Calculated properties

alpha-Bi<sub>2</sub>Se<sub>3</sub> by r²SCAN+D4 => volume of the conventional unit cell (hexagonal axes) 440.4 Å³, number of formula units Z 3, volume per atom 29.36 Å³